Calculations on tetragonal Pt₂Fe (space group I4/mmm, No. 139) with r2SCAN meta-GGA yield a real permittivity ε′ at 633 nm of -15 and an imaginary dielectric function ε_2(633 nm) of 29. With r²SCAN with HSE06 band edges, we obtain for an O vacancy (VO) in parawollastonite (CaSiO₃) (space group P2₁/c, No. 14) (Wyckoff position 4e at (0.24, 0.63, 0.01)) a 0–0 transition energy for hole capture starting from charge state -1 of 6.50 eV, a Franck–Condon shift for hole capture at charge -1 of 1.04 eV, a mean energy of the phonons coupled to hole capture by a centre of charge -1 of 69 meV, a Huang–Rhys factor (lower bound) for hole capture in the -1 charge state of 15.0, a ΔE_b (classical, nonradiative hole capture, q = -1) of 7.19 eV and an emission peak energy for radiative hole capture in charge state -1 of 5.46 eV. Calculations on the BaGeO₃/KNbO₃ heterojunction (substrate: KNbO₃(001)) with a dielectric-dependent hybrid with spin–orbit coupling (remark: this method failed a lab check: barrier for electrons) yield a conduction band offset of KNbO₃ with respect to BaGeO₃ of 1.04 eV. Calculations on tetragonal AlAg₂BSe₄ (space group I4̄, No. 82) with r2SCAN meta-GGA yield an ab-plane hole mass of 0.81 m₀ and a hole effective mass along c of 1.7 m₀. Calculations on rhombohedral RuSrO₃ (space group R3̄c, No. 167) with r2SCAN meta-GGA yield a modulus of the ruthenium nuclear quadrupole coupling e²Qq/h of 9.80 MHz, a highest-frequency Ru NQR line of 2.94 MHz, an oxygen electric field gradient (V_zz) of 10.1 ×10²¹ V/m², an oxygen electric field gradient (EFG) asymmetry parameter of 0.02, a modulus of the oxygen nuclear quadrupole coupling e²Qq/h of 6.25 MHz and a highest-frequency O NQR line of 1.87 MHz. With r2SCAN meta-GGA, we obtain for orthorhombic Ir₄CoFe (space group Cmc2₁, No. 36) a ⟨q_Bader⟩(Fe) of 0.77 e, a ⟨q_Bader⟩(Co) of 0.43 e and a ⟨q_Bader⟩(Ir) of -0.30 e. With r2SCAN meta-GGA, we obtain for triclinic BaGeB₂Se₆ (space group P1, No. 1) (600 K) a cubic force at classical thermal amplitudes (% of harmonic) of 22, a percentage contribution of four-phonon processes to the scattering of heat-carrying phonons of 12 and a coherence contribution to lattice thermal conductivity in percent of 14. Calculations on rhombohedral Pu₃AgCs₂O₁₂ (space group R3̄m, No. 166) with r²SCAN+U yield a V/N of 18 Å³ per atom. With r2SCAN meta-GGA, we obtain for triclinic TaIn₃O₇ (space group P1̄, No. 2) a formation energy relative to the convex hull of 99 meV per atom, a cohesive energy of 5.36 eV/atom, a mass per unit volume of 7.80 g cm⁻³ and a formation enthalpy with spin-orbit coupling of -2.175 eV/atom. Calculations on monoclinic TiSc₂₃Y₈O₄₈ (space group P2, No. 3) with r2SCAN meta-GGA yield a formation energy of -3.8 eV/atom. With r²SCAN+rVV10, we obtain for monoclinic Tl₂Rb₃Br₅ (space group C2/m, No. 12) a ⟨q_Bader⟩(Rb) of 0.83 e, a ⟨q_Bader⟩(Tl) of 0.67 e and a ⟨q_Bader⟩(Br) of -0.77 e. Calculations on Bi₂SiO₅(100) [Cmc2₁]/Cu₃NbSe₄(110) [P4̄3m] with r²SCAN+rVV10 yield a work of separation (WoS) of 0.85 J/m^2, a minimum interfacial distance of 1.86 Å and an interface dipole barrier of -0.12 eV. Calculations on orthorhombic V₁₀SrO₁₅ (space group Cmce, No. 64) with HSE06 hybrid DFT yield a magnitude of the largest V magnetic moment within atomic spheres of 1.77 μ_B. With r2SCAN meta-GGA, we obtain for monoclinic CuYb₂Ge₆ (space group C2/m, No. 12) a stiffness coefficient c11 of 152 GPa, a stiffness coefficient c12 of 49.8 GPa, a stiffness coefficient c13 of 49.9 GPa, a stiffness coefficient c22 of 132 GPa, a stiffness coefficient c23 of 37.0 GPa and a stiffness coefficient c33 of 131 GPa. Calculations on KCr3O8 (space group C2/m) with r²SCAN+U yield a formation energy relative to the convex hull of 0.0 meV per atom and a mass per unit volume of 3.02 g cm⁻³. Calculations on tetragonal PdMg₃Sc₄ (space group P4/mmm, No. 123) with r2SCAN meta-GGA yield a bulk resistivity times mean free path along the axis where the product is largest of 17.4 ×10⁻¹⁶ Ω m². With vdW-DF3-opt1, we obtain for orthorhombic InKP₂S₆ (space group Imm2, No. 44) a formation energy of -0.6 eV/atom. Calculations on orthorhombic Nb₃B₄ (space group Immm, No. 71) with r2SCAN meta-GGA yield a calculated E_g of 0.0 eV. In experiments on Nb3B4 (Immm), the band gap is 0 eV (metallic, no gap). With r²SCAN+rVV10, we obtain for In₄Sn₃O₁₂(011̄) [P1̄]/HfS₂(0001) [P3̄m1] a work of separation (WoS) of 0.60 J/m^2, a minimum interfacial distance of 2.00 Å and an interface dipole barrier of -0.02 eV. With r2SCAN meta-GGA, we obtain for La2Au3Si (space group Pmm2) a V/N of 24 Å³ per atom. With r2SCAN meta-GGA, we obtain for monoclinic Al₃Mo (space group C2/m, No. 12) (600 K) a median mean free path of heat carriers of 17 nm, a median heat-carrier speed of 4.1 km s⁻¹ and a median lifetime of heat-carrying phonons of 3.6 ps. With HSE06 with spin–orbit coupling, we obtain for hole carriers in tetragonal Ga₂SbS₄ (space group P4/nnc, No. 126) a Seebeck coefficient α for a doping density of 1e+18/cm³ at 300 K of 643 μV/K, a Seebeck coefficient α for a doping density of 1e+19/cm³ at 300 K of 445 μV/K, a Seebeck coefficient α for a doping density of 1e+20/cm³ at 300 K of 252 μV/K and a Seebeck coefficient α for a doping density of 1e+21/cm³ at 300 K of 86 μV/K. With r2SCAN meta-GGA, we obtain for monoclinic VNbMnSe₄ (space group Cm, No. 8) a total magnetic moment per atom of 0.0 Bohr magnetons per atom. Calculations on orthorhombic ZnBeSeTe (space group Pmm2, No. 25) (biaxially strained by -1% in the (010) plane) with HSE06 hybrid DFT yield a calculated minimum direct band gap of 2.233 eV.